{"formula": "Rh₂GeSi", "sg": "P2₁/m, monoclinic", "xc": "r2SCAN", "energy above hull [meV/atom]": 6, "cohesive energy [eV/atom]": 5.56, "states at Fermi level [per eV per atom]": 0.41, "unenhanced Sommerfeld coefficient [mJ/(mol K²)]": 3.88, "density [g/cm³]": 8.86}